Simulation summary

Pd5Ga2Al (Pbam)
functional: DFT (r2SCAN)
plasma energy ħω_p: 3.74 eV
rms Fermi velocity ⟨v_F²⟩^(1/2): 4.61 ×10⁵ m/s
ρλ: 18.1 ×10⁻¹⁶ Ω m²
minimum plasma frequency: 3.37 eV
largest principal plasma frequency: 3.97 eV
resistivity × MFP along the best axis: 15.2 ×10⁻¹⁶ Ω m²

VRhAs (#189)
functional: DFT (r2SCAN)
plasma energy ħω_p: 0.33 eV
rms Fermi velocity ⟨v_F²⟩^(1/2): 0.84 ×10⁵ m/s
ρλ: 401 ×10⁻¹⁶ Ω m²
minimum plasma frequency: 0.32 eV
largest principal plasma frequency: 0.34 eV
resistivity × MFP along the best axis: 382 ×10⁻¹⁶ Ω m²

C36 Laves phase TiCr2
functional: DFT (r2SCAN)
plasma energy ħω_p: 3.32 eV
rms Fermi velocity ⟨v_F²⟩^(1/2): 3.25 ×10⁵ m/s
ρλ: 16.4 ×10⁻¹⁶ Ω m²
minimum plasma frequency: 2.86 eV
largest principal plasma frequency: 3.53 eV
resistivity × MFP along the best axis: 15.6 ×10⁻¹⁶ Ω m²

ZrMnAl (#38)
functional: DFT (r2SCAN)
plasma energy ħω_p: 2.09 eV
rms Fermi velocity ⟨v_F²⟩^(1/2): 2.27 ×10⁵ m/s
ρλ: 27.9 ×10⁻¹⁶ Ω m²
minimum plasma frequency: 1.77 eV
largest principal plasma frequency: 2.28 eV
resistivity × MFP along the best axis: 24.9 ×10⁻¹⁶ Ω m²

CaPtAs2 (#10)
functional: DFT (r2SCAN)
plasma energy ħω_p: 2.61 eV
rms Fermi velocity ⟨v_F²⟩^(1/2): 7.55 ×10⁵ m/s
ρλ: 56.3 ×10⁻¹⁶ Ω m²
minimum plasma frequency: 1.90 eV
largest principal plasma frequency: 3.10 eV
resistivity × MFP along the best axis: 41.2 ×10⁻¹⁶ Ω m²

Mg4PdPt5 (#47)
functional: DFT (r2SCAN)
plasma energy ħω_p: 5.53 eV
rms Fermi velocity ⟨v_F²⟩^(1/2): 6.91 ×10⁵ m/s
ρλ: 11.9 ×10⁻¹⁶ Ω m²
minimum plasma frequency: 4.19 eV
largest principal plasma frequency: 6.76 eV
resistivity × MFP along the best axis: 7.74 ×10⁻¹⁶ Ω m²

Y2Co2Sn (#65)
functional: DFT (r2SCAN)
plasma energy ħω_p: 3.09 eV
rms Fermi velocity ⟨v_F²⟩^(1/2): 4.69 ×10⁵ m/s
ρλ: 25.5 ×10⁻¹⁶ Ω m²
minimum plasma frequency: 1.78 eV
largest principal plasma frequency: 4.12 eV
resistivity × MFP along the best axis: 15.6 ×10⁻¹⁶ Ω m²

Mg5CuIn4 (#123)
functional: DFT (r2SCAN)
plasma energy ħω_p: 8.25 eV
rms Fermi velocity ⟨v_F²⟩^(1/2): 12.5 ×10⁵ m/s
ρλ: 9.54 ×10⁻¹⁶ Ω m²
minimum plasma frequency: 7.40 eV
largest principal plasma frequency: 8.65 eV
resistivity × MFP along the best axis: 8.90 ×10⁻¹⁶ Ω m²

Ag8OF6 (#148)
functional: DFT (r2SCAN)
plasma energy ħω_p: 0.52 eV
rms Fermi velocity ⟨v_F²⟩^(1/2): 1.56 ×10⁵ m/s
ρλ: 377 ×10⁻¹⁶ Ω m²
minimum plasma frequency: 0.51 eV
largest principal plasma frequency: 0.52 eV
resistivity × MFP along the best axis: 368 ×10⁻¹⁶ Ω m²

TiV2W5 (#139)
functional: DFT (r2SCAN)
plasma energy ħω_p: 6.99 eV
rms Fermi velocity ⟨v_F²⟩^(1/2): 5.63 ×10⁵ m/s
ρλ: 6.36 ×10⁻¹⁶ Ω m²
minimum plasma frequency: 6.94 eV
largest principal plasma frequency: 7.09 eV
resistivity × MFP along the best axis: 6.05 ×10⁻¹⁶ Ω m²

Ti5TaOs4 (#123)
functional: DFT (r2SCAN)
plasma energy ħω_p: 3.93 eV
rms Fermi velocity ⟨v_F²⟩^(1/2): 4.40 ×10⁵ m/s
ρλ: 15.7 ×10⁻¹⁶ Ω m²
minimum plasma frequency: 2.77 eV
largest principal plasma frequency: 4.39 eV
resistivity × MFP along the best axis: 12.6 ×10⁻¹⁶ Ω m²

TiPd2Pt9 (#123)
functional: DFT (r2SCAN)
plasma energy ħω_p: 4.57 eV
rms Fermi velocity ⟨v_F²⟩^(1/2): 3.30 ×10⁵ m/s
ρλ: 8.82 ×10⁻¹⁶ Ω m²
minimum plasma frequency: 3.39 eV
largest principal plasma frequency: 5.06 eV
resistivity × MFP along the best axis: 7.55 ×10⁻¹⁶ Ω m²

CaAuGa2Al (#44)
functional: DFT (r2SCAN)
plasma energy ħω_p: 5.44 eV
rms Fermi velocity ⟨v_F²⟩^(1/2): 8.29 ×10⁵ m/s
ρλ: 14.6 ×10⁻¹⁶ Ω m²
minimum plasma frequency: 5.11 eV
largest principal plasma frequency: 5.69 eV
resistivity × MFP along the best axis: 13.9 ×10⁻¹⁶ Ω m²

HfPdIn (#189)
functional: DFT (r2SCAN)
plasma energy ħω_p: 2.53 eV
rms Fermi velocity ⟨v_F²⟩^(1/2): 3.56 ×10⁵ m/s
ρλ: 29.9 ×10⁻¹⁶ Ω m²
minimum plasma frequency: 0.84 eV
largest principal plasma frequency: 4.21 eV
resistivity × MFP along the best axis: 11.0 ×10⁻¹⁶ Ω m²

La4Ag3In (#166)
functional: DFT (r2SCAN)
plasma energy ħω_p: 3.14 eV
rms Fermi velocity ⟨v_F²⟩^(1/2): 3.48 ×10⁵ m/s
ρλ: 19.8 ×10⁻¹⁶ Ω m²
minimum plasma frequency: 3.12 eV
largest principal plasma frequency: 3.15 eV
resistivity × MFP along the best axis: 19.8 ×10⁻¹⁶ Ω m²

Ba2ZnIn (#123)
functional: DFT (r2SCAN)
plasma energy ħω_p: 3.34 eV
rms Fermi velocity ⟨v_F²⟩^(1/2): 4.65 ×10⁵ m/s
ρλ: 23.7 ×10⁻¹⁶ Ω m²
minimum plasma frequency: 2.81 eV
largest principal plasma frequency: 4.19 eV
resistivity × MFP along the best axis: 14.9 ×10⁻¹⁶ Ω m²

Zr3Cu3O (#227)
functional: DFT (r2SCAN)
plasma energy ħω_p: 2.35 eV
rms Fermi velocity ⟨v_F²⟩^(1/2): 2.12 ×10⁵ m/s
ρλ: 21.1 ×10⁻¹⁶ Ω m²

La2RhPt (#38)
functional: DFT (r2SCAN)
plasma energy ħω_p: 4.40 eV
rms Fermi velocity ⟨v_F²⟩^(1/2): 5.99 ×10⁵ m/s
ρλ: 15.6 ×10⁻¹⁶ Ω m²
minimum plasma frequency: 3.93 eV
largest principal plasma frequency: 4.66 eV
resistivity × MFP along the best axis: 13.9 ×10⁻¹⁶ Ω m²

TiCrGaC (#186)
functional: DFT (r2SCAN)
plasma energy ħω_p: 1.68 eV
rms Fermi velocity ⟨v_F²⟩^(1/2): 2.01 ×10⁵ m/s
ρλ: 38.6 ×10⁻¹⁶ Ω m²
minimum plasma frequency: 1.31 eV
largest principal plasma frequency: 1.84 eV
resistivity × MFP along the best axis: 31.7 ×10⁻¹⁶ Ω m²

La8CoRhPt2 (#10)
functional: DFT (r2SCAN)
plasma energy ħω_p: 2.38 eV
rms Fermi velocity ⟨v_F²⟩^(1/2): 3.17 ×10⁵ m/s
ρλ: 29.6 ×10⁻¹⁶ Ω m²
minimum plasma frequency: 2.02 eV
largest principal plasma frequency: 2.95 eV
resistivity × MFP along the best axis: 19.9 ×10⁻¹⁶ Ω m²

SrAg2TeSe4 (#74)
functional: r2SCAN+rVV10
plasma energy ħω_p: 1.58 eV
rms Fermi velocity ⟨v_F²⟩^(1/2): 3.54 ×10⁵ m/s
ρλ: 77.5 ×10⁻¹⁶ Ω m²
minimum plasma frequency: 1.42 eV
largest principal plasma frequency: 1.67 eV
resistivity × MFP along the best axis: 68.1 ×10⁻¹⁶ Ω m²

Zr2Ir9Zn (#123)
functional: DFT (r2SCAN)
plasma energy ħω_p: 4.66 eV
rms Fermi velocity ⟨v_F²⟩^(1/2): 3.84 ×10⁵ m/s
ρλ: 10.2 ×10⁻¹⁶ Ω m²
minimum plasma frequency: 3.54 eV
largest principal plasma frequency: 5.12 eV
resistivity × MFP along the best axis: 8.31 ×10⁻¹⁶ Ω m²

TaV (#63)
functional: DFT (r2SCAN)
plasma energy ħω_p: 2.93 eV
rms Fermi velocity ⟨v_F²⟩^(1/2): 2.77 ×10⁵ m/s
ρλ: 17.5 ×10⁻¹⁶ Ω m²
minimum plasma frequency: 2.39 eV
largest principal plasma frequency: 3.39 eV
resistivity × MFP along the best axis: 14.1 ×10⁻¹⁶ Ω m²

SrCa3Ag8 (R3m)
functional: DFT (r2SCAN)
plasma energy ħω_p: 4.10 eV
rms Fermi velocity ⟨v_F²⟩^(1/2): 4.91 ×10⁵ m/s
ρλ: 16.7 ×10⁻¹⁶ Ω m²
minimum plasma frequency: 3.99 eV
largest principal plasma frequency: 4.32 eV
resistivity × MFP along the best axis: 16.1 ×10⁻¹⁶ Ω m²

LaPt2Zn9 (I41/amd)
functional: DFT (r2SCAN)
plasma energy ħω_p: 3.02 eV
rms Fermi velocity ⟨v_F²⟩^(1/2): 3.55 ×10⁵ m/s
ρλ: 21.7 ×10⁻¹⁶ Ω m²
minimum plasma frequency: 2.95 eV
largest principal plasma frequency: 3.06 eV
resistivity × MFP along the best axis: 20.8 ×10⁻¹⁶ Ω m²

Ti2Mo3Si3 (#72)
functional: DFT (r2SCAN)
plasma energy ħω_p: 2.31 eV
rms Fermi velocity ⟨v_F²⟩^(1/2): 2.29 ×10⁵ m/s
ρλ: 23.3 ×10⁻¹⁶ Ω m²
minimum plasma frequency: 2.13 eV
largest principal plasma frequency: 2.47 eV
resistivity × MFP along the best axis: 19.5 ×10⁻¹⁶ Ω m²

Ti5CrRh4 (P4/mmm)
functional: DFT (r2SCAN)
plasma energy ħω_p: 4.10 eV
rms Fermi velocity ⟨v_F²⟩^(1/2): 3.32 ×10⁵ m/s
ρλ: 10.2 ×10⁻¹⁶ Ω m²
minimum plasma frequency: 1.77 eV
largest principal plasma frequency: 4.86 eV
resistivity × MFP along the best axis: 7.35 ×10⁻¹⁶ Ω m²

Ni5Zn2Ga (I4/mmm)
functional: DFT (r2SCAN)
plasma energy ħω_p: 4.20 eV
rms Fermi velocity ⟨v_F²⟩^(1/2): 3.71 ×10⁵ m/s
ρλ: 11.5 ×10⁻¹⁶ Ω m²
minimum plasma frequency: 3.78 eV
largest principal plasma frequency: 4.93 eV
resistivity × MFP along the best axis: 8.74 ×10⁻¹⁶ Ω m²

Y4Ru3Rh (#47)
functional: DFT (r2SCAN)
plasma energy ħω_p: 6.12 eV
rms Fermi velocity ⟨v_F²⟩^(1/2): 7.16 ×10⁵ m/s
ρλ: 9.79 ×10⁻¹⁶ Ω m²
minimum plasma frequency: 5.79 eV
largest principal plasma frequency: 6.30 eV
resistivity × MFP along the best axis: 8.96 ×10⁻¹⁶ Ω m²

YMn4Ge6 (#121)
functional: DFT (r2SCAN)
plasma energy ħω_p: 1.07 eV
rms Fermi velocity ⟨v_F²⟩^(1/2): 1.79 ×10⁵ m/s
ρλ: 87.3 ×10⁻¹⁶ Ω m²

ScGa (#65)
functional: DFT (r2SCAN)
plasma energy ħω_p: 3.52 eV
rms Fermi velocity ⟨v_F²⟩^(1/2): 4.46 ×10⁵ m/s
ρλ: 20.3 ×10⁻¹⁶ Ω m²
minimum plasma frequency: 3.19 eV
largest principal plasma frequency: 4.02 eV
resistivity × MFP along the best axis: 16.9 ×10⁻¹⁶ Ω m²

Mg4HfIn5 (#123)
functional: DFT (r2SCAN)
plasma energy ħω_p: 5.87 eV
rms Fermi velocity ⟨v_F²⟩^(1/2): 8.25 ×10⁵ m/s
ρλ: 12.8 ×10⁻¹⁶ Ω m²
minimum plasma frequency: 4.65 eV
largest principal plasma frequency: 6.40 eV
resistivity × MFP along the best axis: 11.2 ×10⁻¹⁶ Ω m²